DFT results

R-3m Bi(0001) on Amm2 BaTiO3(010) by r2SCAN+rVV10 (remark: this method failed a lab check: work of separation) → work of separation 0.355 J m⁻²
TaIr3(111) [Pm-3m] with a HfIr3(111) [Pm-3m] overlayer by r2SCAN+rVV10 → work of separation 6.54 J m⁻², smallest cross-interface atomic separation 2.69 Å, contact potential difference -0.481 eV
LaMg3(111) [Fm-3m] with a TaNi2(110) [I4/mmm] overlayer by r2SCAN+rVV10 → work of separation 2.80 J m⁻², smallest cross-interface atomic separation 2.48 Å, contact potential difference 1.47 eV
beryllium telluride (110) [F-43m] with a strontium carbonate (001) [Pnma] overlayer by r2SCAN+rVV10 → work of separation 0.69 J m⁻², smallest cross-interface atomic separation 1.57 Å, interface dipole (ID) -2.26 eV
KTbS2(10-14) [R-3m] with a copper indium telluride (110) [I-42d] overlayer by r2SCAN+rVV10 → work of separation 0.40 J m⁻², smallest cross-interface atomic separation 2.29 Å, interface dipole (ID) 1.29 eV
barium titanate (010) [Amm2] with a gadolinium tantalate (001) [P2/c] overlayer by r2SCAN+rVV10 → work of separation 1.70 J m⁻², smallest cross-interface atomic separation 2.11 Å, interface dipole (ID) 0.86 eV
CaZnF4(001) [I41/a] with a tantalum(100) [Im-3m] overlayer by r2SCAN+rVV10 (remark: this method failed a lab check: work of separation) → work of separation 1.49 J m⁻²
lithium antimonide (111) [Fm-3m] with a cobalt(0001) [P63/mmc] overlayer by r2SCAN+rVV10 (remark: this method failed a lab check: work of separation) → work of separation 1.29 J m⁻²
iron diarsenide (010) [Pnnm] with a LuRh2(110) [Fd-3m] overlayer by r2SCAN+rVV10 (remark: this method failed a lab check: work of separation) → work of separation 2.71 J m⁻²
SrAgP(0001) [P63/mmc] with a selenium(10-10) [P3121] overlayer by r2SCAN+rVV10 → work of separation 1.20 J m⁻², smallest cross-interface atomic separation 2.34 Å, interface dipole (ID) 3.53 eV
gold(I) iodide (001) [P42/ncm] with a tin dioxide (100) [P42/mnm] overlayer by r2SCAN+rVV10 → work of separation 0.21 J m⁻², smallest cross-interface atomic separation 3.01 Å, interface dipole (ID) 0.66 eV
PZT 50/50 (110) [I4mm] [perovskite (100)] with a titanium disilicide (001) [Fddd] overlayer by r2SCAN+rVV10 (remark: this method failed a lab check: work of separation) → work of separation 1.62 J m⁻²